When cubic GaHf₄S₈ (space group F-43m) is calculated with r2SCAN meta-GGA, the colour CIELAB (L*) is 45, the colour CIELAB (a*) is 1, the colour CIELAB (b*) is -21 and the colour CIELAB (C*) is 21.

When Pm-3m ScPt3(111) on P63/mmc LiO(0001) is calculated with r²SCAN+rVV10 (remark: this method failed a lab check: work of separation), the work of separation is 1.78 J/m².

We ran r2SCAN meta-GGA on monoclinic Zr₂Pd₂Ga₃ (space group C2/m) and found that its reflectance (450 nm) is 46 %, its reflectance (550 nm) is 51 %, its reflectance (633 nm) is 54 % and its reflectance (650 nm) is 54 %.

We ran r2SCAN meta-GGA on tetragonal Li₂AgF₆ (space group P4₂/mnm) and found that its magnetic moment is 0.0 μB per atom.